DFT results

PET-OMAD-S (machine-learned potential) predicts that Cl1 H2 Lu1 in #191 has a unit cell volume (Z = 1) of 59.10 Å³.